Calculated properties

formula & symmetry & functional & result \\
\hline
ScPdCuAu & I$\bar{4}$m2 & r²SCAN & elastic stiffness constant C$_{11}$ 185 GPa; elastic stiffness constant C$_{12}$ 139 GPa; elastic stiffness constant C$_{13}$ 113 GPa; elastic stiffness constant C$_{33}$ 207 GPa; elastic stiffness constant C$_{44}$ 67.2 GPa; elastic stiffness constant C$_{66}$ 94.9 GPa \\
Ca$_{2}$Fe$_{2}$As$_{2}$N & C2/m & r²SCAN & elastic stiffness constant C$_{11}$ 146 GPa; elastic stiffness constant C$_{12}$ 34.4 GPa; elastic stiffness constant C$_{13}$ 40.0 GPa; elastic stiffness constant C$_{22}$ 133 GPa; elastic stiffness constant C$_{23}$ 50.2 GPa; elastic stiffness constant C$_{33}$ 103 GPa \\
Ca8ZnSn2 & C2/m & r²SCAN & elastic stiffness constant C$_{44}$ 24.6 GPa; elastic stiffness constant C$_{55}$ 8.0 GPa; elastic stiffness constant C$_{66}$ 27.1 GPa; elastic stiffness constant C$_{15}$ -6.5 GPa; elastic stiffness constant C$_{25}$ 2.0 GPa; elastic stiffness constant C$_{35}$ -3.0 GPa \\
C4H8N2O2S & P-1 & r2SCAN+rVV10 & elastic stiffness constant C$_{24}$ 1.8 GPa; elastic stiffness constant C$_{25}$ -0.8 GPa; elastic stiffness constant C$_{26}$ 1.9 GPa; elastic stiffness constant C$_{34}$ -3.2 GPa; elastic stiffness constant C$_{35}$ 3.7 GPa; elastic stiffness constant C$_{36}$ 0.7 GPa \\
Mo$_{2}$Rh & I4/mmm & r²SCAN & elastic stiffness constant C$_{11}$ 568 GPa; elastic stiffness constant C$_{12}$ 89.0 GPa; elastic stiffness constant C$_{13}$ 183 GPa; elastic stiffness constant C$_{33}$ 473 GPa; elastic stiffness constant C$_{44}$ 75.4 GPa; elastic stiffness constant C$_{66}$ 10.8 GPa \\
TmNiSb & F$\bar{4}$3m & r²SCAN & elastic stiffness constant C$_{11}$ 214 GPa; elastic stiffness constant C$_{12}$ 49.4 GPa; elastic stiffness constant C$_{44}$ 59.4 GPa \\
GaTe & R3m & r2SCAN+rVV10 & elastic stiffness constant C$_{11}$ 81.7 GPa; elastic stiffness constant C$_{12}$ 20.7 GPa; elastic stiffness constant C$_{13}$ 9.5 GPa; elastic stiffness constant C$_{33}$ 27.9 GPa; elastic stiffness constant C$_{44}$ 9.7 GPa; elastic stiffness constant C$_{14}$ 2.7 GPa \\
Na$_{8}$HfP$_{4}$ & Fd$\bar{3}$m & r²SCAN & elastic stiffness constant C$_{11}$ 44.8 GPa; elastic stiffness constant C$_{12}$ 21.6 GPa; elastic stiffness constant C$_{44}$ 18.3 GPa \\